crystal & symmetry & method & result \\
\hline
monoclinic AuPd6Ba2Sb & C2/m, monoclinic & r²SCAN & hull distance 42 meV atom⁻¹; crystal binding energy relative to isolated atoms 4.05 eV per atom; density of states at the Fermi level 0.33 per eV per atom; unenhanced Sommerfeld coefficient γ 7.8 mJ/(mol K²); density 8.81 g/cm^3; formation energy per atom including spin-orbit coupling -0.586 eV per atom \\
ScTiTe4 & P2/m & r²SCAN+rVV10 & hull distance 53 meV atom⁻¹; crystal binding energy relative to isolated atoms 4.15 eV per atom; density of states at the Fermi level 0.33 per eV per atom; unenhanced Sommerfeld coefficient γ 4.68 mJ/(mol K²); density 5.81 g/cm^3; formation energy per atom including spin-orbit coupling -0.968 eV per atom \\
monoclinic AuSr2Si & P2_1/m, monoclinic & r²SCAN & hull distance 65 meV atom⁻¹; crystal binding energy relative to isolated atoms 3.54 eV per atom; density of states at the Fermi level 0.54 per eV per atom; unenhanced Sommerfeld coefficient γ 5.08 mJ/(mol K²); density 5.70 g/cm^3; formation energy per atom including spin-orbit coupling -0.633 eV per atom \\
orthorhombic Ir4BaGe6 & Fmm2, orthorhombic & r²SCAN & hull distance 58 meV atom⁻¹; crystal binding energy relative to isolated atoms 5.30 eV per atom; density of states at the Fermi level 0.15 per eV per atom; unenhanced Sommerfeld coefficient γ 3.8 mJ/(mol K²); density 10.86 g/cm^3; formation energy per atom including spin-orbit coupling -0.396 eV per atom \\
tetragonal Ni12CoV3 & P4/mmm, tetragonal & r²SCAN & hull distance 47 meV atom⁻¹; crystal binding energy relative to isolated atoms 4.78 eV per atom; density of states at the Fermi level 0.68 per eV per atom; unenhanced Sommerfeld coefficient γ 25.8 mJ/(mol K²); density 8.76 g/cm^3 \\
monoclinic CuPt3Sr3 & C2/m, monoclinic & r²SCAN & hull distance 45 meV atom⁻¹; crystal binding energy relative to isolated atoms 4.49 eV per atom; density of states at the Fermi level 0.27 per eV per atom; unenhanced Sommerfeld coefficient γ 4.41 mJ/(mol K²); density 8.72 g/cm^3; formation energy per atom including spin-orbit coupling -0.682 eV per atom \\
Ba6RhZn2 & P21/c & r²SCAN & hull distance 52 meV atom⁻¹; crystal binding energy relative to isolated atoms 2.45 eV per atom; density of states at the Fermi level 0.80 per eV per atom; unenhanced Sommerfeld coefficient γ 17.01 mJ/(mol K²); density 4.34 g/cm^3 \\
orthorhombic Pt3Rh3Ni2 & Pmmm, orthorhombic & r²SCAN & hull distance 26 meV atom⁻¹; crystal binding energy relative to isolated atoms 5.39 eV per atom; density of states at the Fermi level 1.03 per eV per atom; unenhanced Sommerfeld coefficient γ 19.44 mJ/(mol K²); density 15.33 g/cm^3; formation energy per atom including spin-orbit coupling -0.054 eV per atom \\
trigonal Al12Au7La2 & P-3, trigonal & r²SCAN & hull distance 61 meV atom⁻¹; crystal binding energy relative to isolated atoms 4.15 eV per atom; density of states at the Fermi level 0.33 per eV per atom; unenhanced Sommerfeld coefficient γ 16.4 mJ/(mol K²); density 8.33 g/cm^3; formation energy per atom including spin-orbit coupling -0.618 eV per atom \\
orthorhombic In2Pt2Mg & Pmmn, orthorhombic & r²SCAN & hull distance 47 meV atom⁻¹; crystal binding energy relative to isolated atoms 4.26 eV per atom; density of states at the Fermi level 0.40 per eV per atom; unenhanced Sommerfeld coefficient γ 4.65 mJ/(mol K²); density 10.98 g/cm^3; formation energy per atom including spin-orbit coupling -0.652 eV per atom \\
monoclinic Ir2TiY2 & C2/c, monoclinic & r²SCAN & hull distance 25 meV atom⁻¹; crystal binding energy relative to isolated atoms 6.29 eV per atom; density of states at the Fermi level 0.88 per eV per atom; unenhanced Sommerfeld coefficient γ 10.40 mJ/(mol K²); density 9.61 g/cm^3; formation energy per atom including spin-orbit coupling -0.853 eV per atom \\
monoclinic GaZn2Pt8 & C2/m, monoclinic & r²SCAN & hull distance 69 meV atom⁻¹; crystal binding energy relative to isolated atoms 5.02 eV per atom; density of states at the Fermi level 0.70 per eV per atom; unenhanced Sommerfeld coefficient γ 18.0 mJ/(mol K²); density 17.87 g/cm^3; formation energy per atom including spin-orbit coupling -0.339 eV per atom \\
CaAg4Zn2 & I4/mmm & r²SCAN & hull distance 21 meV atom⁻¹; crystal binding energy relative to isolated atoms 2.53 eV per atom; density of states at the Fermi level 0.36 per eV per atom; unenhanced Sommerfeld coefficient γ 5.88 mJ/(mol K²); density 7.79 g/cm^3 \\
rhombohedral Au3Pt2 & R-3m, rhombohedral & r²SCAN & hull distance 16 meV atom⁻¹; crystal binding energy relative to isolated atoms 4.31 eV per atom; density of states at the Fermi level 0.43 per eV per atom; unenhanced Sommerfeld coefficient γ 5.10 mJ/(mol K²); density 19.73 g/cm^3; formation energy per atom including spin-orbit coupling 0.011 eV per atom \\
orthorhombic CuNi & Pmma, orthorhombic & r²SCAN & hull distance 83 meV atom⁻¹; crystal binding energy relative to isolated atoms 4.19 eV per atom; density of states at the Fermi level 0.83 per eV per atom; unenhanced Sommerfeld coefficient γ 3.90 mJ/(mol K²); density 9.28 g/cm^3 \\
CaPd4Si12 & Im-3 & r²SCAN & hull distance 220 meV atom⁻¹; crystal binding energy relative to isolated atoms 4.52 eV per atom; density of states at the Fermi level 0.46 per eV per atom; unenhanced Sommerfeld coefficient γ 18.4 mJ/(mol K²); density 4.56 g/cm^3 \\
trigonal Au2EuSrSb2 & P-3m1, trigonal & r²SCAN+rVV10 & hull distance 1 meV atom⁻¹; crystal binding energy relative to isolated atoms 3.92 eV per atom; density of states at the Fermi level 0.11 per eV per atom; unenhanced Sommerfeld coefficient γ 1.56 mJ/(mol K²); density 8.99 g/cm^3; formation energy per atom including spin-orbit coupling -0.999 eV per atom \\
orthorhombic PuGeON & Pmmn, orthorhombic & r²SCAN & hull distance 395 meV atom⁻¹; crystal binding energy relative to isolated atoms 5.07 eV per atom; density of states at the Fermi level 0.43 per eV per atom; unenhanced Sommerfeld coefficient γ 4.08 mJ/(mol K²); density 9.42 g/cm^3; formation energy per atom including spin-orbit coupling -1.377 eV per atom \\
orthorhombic Pt2Ta & Cmcm, orthorhombic & r²SCAN & hull distance 0.0 meV atom⁻¹; crystal binding energy relative to isolated atoms 7.26 eV per atom; density of states at the Fermi level 0.35 per eV per atom; unenhanced Sommerfeld coefficient γ 2.49 mJ/(mol K²); density 19.62 g/cm^3; formation energy per atom including spin-orbit coupling -0.798 eV per atom \\
hexagonal IrBa3N3 & P6_3/m, hexagonal & r²SCAN & hull distance 52 meV atom⁻¹; crystal binding energy relative to isolated atoms 4.56 eV per atom; density of states at the Fermi level 0.30 per eV per atom; unenhanced Sommerfeld coefficient γ 4.90 mJ/(mol K²); density 6.72 g/cm^3; formation energy per atom including spin-orbit coupling -0.620 eV per atom \\
monoclinic germanium ditelluride (GeTe2) & C2/c, monoclinic & r²SCAN+rVV10 & hull distance 60 meV atom⁻¹; crystal binding energy relative to isolated atoms 3.01 eV per atom; density of states at the Fermi level 0.08 per eV per atom; unenhanced Sommerfeld coefficient γ 0.60 mJ/(mol K²); density 5.19 g/cm^3; formation energy per atom including spin-orbit coupling 0.015 eV per atom \\
monoclinic WSc2C2 & C2/c, monoclinic & r²SCAN & hull distance 0.0 meV atom⁻¹; crystal binding energy relative to isolated atoms 6.82 eV per atom; density of states at the Fermi level 0.39 per eV per atom; unenhanced Sommerfeld coefficient γ 4.65 mJ/(mol K²); density 7.07 g/cm^3; formation energy per atom including spin-orbit coupling -0.564 eV per atom \\
rhombohedral Ru3CoSc2 & R-3m, rhombohedral & r²SCAN & hull distance 31 meV atom⁻¹; crystal binding energy relative to isolated atoms 5.64 eV per atom; density of states at the Fermi level 0.63 per eV per atom; unenhanced Sommerfeld coefficient γ 8.88 mJ/(mol K²); density 8.05 g/cm^3 \\
HfTiRh & I4mm & r²SCAN & hull distance 28 meV atom⁻¹; crystal binding energy relative to isolated atoms 6.12 eV per atom; density of states at the Fermi level 0.58 per eV per atom; unenhanced Sommerfeld coefficient γ 4.08 mJ/(mol K²); density 10.78 g/cm^3; formation energy per atom including spin-orbit coupling -0.630 eV per atom \\